Computed values

high-pressure hexagonal lithium carbonate; r2SCAN meta-GGA; shortest C–O bond length: 1.29 Å; shortest Li–O bond length: 2.12 Å
C8H6AgNO2 (P21/c); r²SCAN+rVV10; shortest C–H bond length: 1.08 Å; shortest C–O bond length: 1.25 Å; nearest-neighbour C–C distance: 1.34 Å; shortest C–N bond length: 1.34 Å; shortest Ag–N bond length: 2.12 Å
FePd2Zn (P4/mmm, No. 123); r2SCAN meta-GGA; shortest Pd–Zn bond length: 2.64 Å; shortest Fe–Pd bond length: 2.67 Å
Cu3CoS4 (P-43m, No. 215); r2SCAN meta-GGA; shortest Co–S bond length: 2.24 Å; shortest Cu–S bond length: 2.27 Å
VRuGe (P-3m1, No. 164); r2SCAN meta-GGA; shortest Ru–Ge bond length: 2.54 Å; nearest-neighbour V–V distance: 2.57 Å
LiTl2CeBr6 (P21/c, No. 14); r²SCAN+U; shortest Li–Br bond length: 2.74 Å; shortest Ce–Br bond length: 2.91 Å; shortest Tl–Br bond length: 3.33 Å
Cs3CuCd2F9 (C2/m, No. 12); r2SCAN meta-GGA; shortest Cu–F bond length: 1.91 Å; shortest Cd–F bond length: 2.23 Å; shortest Cs–F bond length: 3.05 Å
K5SrNbP4 (Cc, No. 9); r²SCAN+rVV10; shortest Nb–P bond length: 2.40 Å; shortest Sr–P bond length: 3.09 Å; shortest K–P bond length: 3.19 Å